Crystal & Space group & Theory & Result \\
\hline
Nb2 Ni2 Sn1 & Cmmm, orthorhombic & DFT (r2SCAN) & interband contribution to ε$_2$ at 3 eV 21; interband contribution to ε$_2$ at 5 eV 11 \\
BaGa2Sb2 & R-3m & r²SCAN+rVV10 & interband contribution to ε$_2$ at 0.5 eV 2.5; interband contribution to ε$_2$ at 0.75 eV 2.5; interband contribution to ε$_2$ at 1 eV 3.4; interband contribution to ε$_2$ at 1.25 eV 5.2; interband contribution to ε$_2$ at 1.5 eV 9.5; interband contribution to ε$_2$ at 2 eV 15 \\